Q: What does r2SCAN+U give for SrVSi2O6 in C2/c (at 300 K)?
A: The κ_ph is 6.8 W/m·K, the k_L (no isotope scattering) is 6.9 W/m·K, the lattice thermal conductivity at a crystallite size of 100 nm is 4.9 W/m·K, the lattice component of thermal diffusivity is 2.9 mm²/s, the isochoric volumetric heat capacity is 2.38 MJ/(m³ K) and the heat-capacity-weighted mean anharmonic linewidth relative to frequency (%) is 1.2.

Task: estimate the r2SCAN result for RbUO3Cl in P21/m (at 300 K).
Answer: κ_ph 1.0 W/m·K, k_L (no isotope scattering) 1.0 W/m·K, lattice thermal conductivity at a crystallite size of 100 nm 0.95 W/m·K, lattice component of thermal diffusivity 0.63 mm²/s, isochoric volumetric heat capacity 1.65 MJ/(m³ K) and heat-capacity-weighted mean anharmonic linewidth relative to frequency (%) 5.3

Task: estimate the r2SCAN result for Ca2Ti3O8 in C2/m (at 300 K).
Answer: κ_L along a 2.9 W/m·K, κ_L,b 3.0 W/m·K and lattice thermal conductivity κ_l in the c direction 3.6 W/m·K

Task: estimate the r2SCAN result for AgSbO3 in C2/m (at 600 K).
Answer: κ_L along a 2.0 W/m·K, κ_L,b 1.5 W/m·K and lattice thermal conductivity κ_l in the c direction 0.96 W/m·K

Task: estimate the r2SCAN+U result for Ba3Nb2VO9 in P-3m1 (at 300 K).
Answer: κ_L along a 7.2 W/m·K, κ_L,b 7.2 W/m·K and lattice thermal conductivity κ_l in the c direction 7.2 W/m·K

Q: What does r2SCAN give for SrTeO4 in Pbcn (at 600 K)?
A: The κ_L along a is 1.7 W/m·K, the κ_L,b is 1.1 W/m·K and the lattice thermal conductivity κ_l in the c direction is 2.1 W/m·K.

Task: estimate the r2SCAN result for PdPtTeO6 in P-31c (at 600 K).
Answer: κ_ph 7.4 W/m·K, k_L (no isotope scattering) 7.4 W/m·K, lattice thermal conductivity at a crystallite size of 100 nm 5.0 W/m·K, lattice component of thermal diffusivity 2.3 mm²/s, isochoric volumetric heat capacity 3.19 MJ/(m³ K) and heat-capacity-weighted mean anharmonic linewidth relative to frequency (%) 1.6

Q: What does r2SCAN+U give for ferrous pseudobrookite (iron dititanate) (at 300 K)?
A: The κ_ph is 7.7 W/m·K, the k_L (no isotope scattering) is 7.8 W/m·K, the lattice thermal conductivity at a crystallite size of 100 nm is 4.9 W/m·K, the lattice component of thermal diffusivity is 2.9 mm²/s, the isochoric volumetric heat capacity is 2.70 MJ/(m³ K) and the heat-capacity-weighted mean anharmonic linewidth relative to frequency (%) is 3.1.

Q: What does r2SCAN give for Yb3P6O6N8 in P-3 (at 600 K)?
A: The κ_ph is 1.2 W/m·K, the k_L (no isotope scattering) is 1.3 W/m·K, the lattice thermal conductivity at a crystallite size of 100 nm is 1.2 W/m·K, the lattice component of thermal diffusivity is 0.41 mm²/s, the isochoric volumetric heat capacity is 3.05 MJ/(m³ K) and the heat-capacity-weighted mean anharmonic linewidth relative to frequency (%) is 7.9.

Q: What does r2SCAN give for AuSc3O6 in P-1 (at 300 K)?
A: The κ_ph is 7.5 W/m·K, the k_L (no isotope scattering) is 7.5 W/m·K, the lattice thermal conductivity at a crystallite size of 100 nm is 4.9 W/m·K, the lattice component of thermal diffusivity is 2.7 mm²/s, the isochoric volumetric heat capacity is 2.76 MJ/(m³ K) and the heat-capacity-weighted mean anharmonic linewidth relative to frequency (%) is 2.4.

Task: estimate the r2SCAN result for MgZn4S5 in P3m1 (at 300 K).
Answer: κ_L along a 23 W/m·K, κ_L,b 23 W/m·K and lattice thermal conductivity κ_l in the c direction 13 W/m·K

Task: estimate the r2SCAN+U+rVV10 result for titanium trichloride (TiCl3) in C2/c (at 300 K).
Answer: κ_ph 2.8 W/m·K, k_L (no isotope scattering) 2.9 W/m·K, lattice thermal conductivity at a crystallite size of 100 nm 2.3 W/m·K, lattice component of thermal diffusivity 1.8 mm²/s, isochoric volumetric heat capacity 1.57 MJ/(m³ K) and heat-capacity-weighted mean anharmonic linewidth relative to frequency (%) 2.1